Simulation summary

We ran HSE06 on the (20-1) surface of CaGe4O9 (C2) (ending in O over Ge, from the bulk band edges) and found that its surface ionization potential (IP) is 9.14 eV. When the (0 0 1) face of Mo6NaCl13 (#2) (Cl-terminated, with Cl and Cl beneath, from the bulk band edges) is calculated with HSE06, the surface ionization potential (IP) is 7.12 eV. When the (21-34) face of Bi6TeO12 (#148) (terminated by 2 O, with 2 O and Bi6TeO4 beneath, from the bulk band edges) is calculated with HSE06, the surface ionization potential (IP) is 6.43 eV. When the (1 1 0) face of Ti2NaN3 (#36) is calculated with r2SCAN, the surface ionization potential (IP) is 3.83 eV. When the (0001) surface of Ba2CaB6O12 (R-3c) (ending in Ba over B3O6, from the bulk band edges) is calculated with HSE06, the surface ionization potential (IP) is 6.58 eV. We ran HSE06 on the (0 1 0) face of TaInBaO5 (#15) (thickness t = 9.7 Å) and found that its surface ionization potential (IP) is 6.05 eV. When the (1 1 0) face of SnHfBa2O6 (#225) (terminated by half a layer of O, with Ba2HfSnO2 beneath, from the bulk band edges) is calculated with HSE06, the surface ionization potential (IP) is 7.37 eV. We ran HSE06 on the (0 1 0) face of HfCuTlS3 (#63) (Tl-terminated, with 2 S beneath, from the bulk band edges) and found that its surface ionization potential (IP) is 4.49 eV. We ran LDA on the (11-20) face of AuSr2N (#160) (thickness t = 7.6 Å) and found that its surface ionization potential (IP) is 2.32 eV. We ran r2SCAN+U+rVV10 on the (1 1 0) face of FeBrCl2 (#15) and found that its surface ionization potential (IP) is 7.15 eV. When the (010) surface of Tl5F3Br2 (C2/m) (6.4 Å film) is calculated with r2SCAN, the surface ionization potential (IP) is 5.53 eV. We ran r2SCAN+D3(BJ)-ATM on the (1 0 1) face of Cs2TeI4 (#139) (thickness t = 6.4 Å) and found that its surface ionization potential (IP) is 5.21 eV. We ran HSE06 on the (1 1 0) face of MgHN (#40) (thickness t = 5.3 Å) and found that its surface ionization potential (IP) is 5.13 eV. When the (1 0 -1) face of CdMg5O6 (#12) (O-terminated, with Mg5CdO4 beneath, from the bulk band edges) is calculated with HSE06, the surface ionization potential (IP) is 5.55 eV. When the (111) surface of LuWO4Cl (P-1) (ending in LuO over OCl, from the bulk band edges) is calculated with r2SCAN, the surface ionization potential (IP) is 7.05 eV. When the (0 1 0) face of C16H12CdN10S2 (#2) (N-terminated, with C and S beneath, from the bulk band edges) is calculated with r2SCAN+rVV10, the surface ionization potential (IP) is 7.09 eV.